Simulation summary

Mg2Hg6SeSTe6 (space group Pm) by SG4 -> mixing energy relative to MgHg$_{3}$SeTe$_{3}$ and MgHg$_{3}$STe$_{3}$ in the R3m structure -1.048 meV/atom